DFT results

CSi7 in P-43m, #215
functional: GFN1-xTB (tight binding)
unit cell volume (8 atoms): 151.1 Å³